Computed values

- Ni2FeNbO6 (space group R3): r2SCAN+U E_above_hull 39 meV/atom, density ρ 5.75 g/cm³
- Cs2Pb(NO3)2Cl2 (space group I41/amd): r²SCAN E_above_hull 0.0 meV/atom, cohesive energy of the solid 3.73 eV atom⁻¹, density ρ 4.14 g/cm³, formation energy with SOC -1.140 eV atom⁻¹
- Pr4(SeO3)2(SeO4)F6 (space group C2/c): r²SCAN (remark: 4f levels left out) E_above_hull 0.0 meV/atom, density ρ 5.40 g/cm³
- LiSrIn2Cl5 (space group Cmc21): r2SCAN+rVV10 E_above_hull 63 meV/atom, cohesive energy of the solid 3.55 eV atom⁻¹, density ρ 3.38 g/cm³
- cubic π-SnS: r2SCAN+rVV10 E_above_hull 7 meV/atom, cohesive energy of the solid 3.79 eV atom⁻¹, density ρ 4.99 g/cm³, formation energy with SOC -0.505 eV atom⁻¹; vs measured: SnS (Pnma): cohesive energy = 682 kJ/mol (heats of formation), formation enthalpy = -100 kJ/mol (298 K); SnS (orthorhombic, Pnma): density = 5.22 g/cm³ (298 K)
- C4H7N3O5S (space group Cc): r2SCAN+rVV10 E_above_hull 96 meV/atom, cohesive energy of the solid 4.62 eV atom⁻¹, density ρ 1.88 g/cm³
- RbFe(SO4)2 (space group C2/m): r2SCAN+U E_above_hull 0.0 meV/atom, density ρ 3.17 g/cm³
- SrZrO3 (space group P4/mbm): r²SCAN E_above_hull 17 meV/atom, cohesive energy of the solid 6.78 eV atom⁻¹, density ρ 5.40 g/cm³; vs measured: SrZrO3 (Pnma): density = 5.45 g/cm³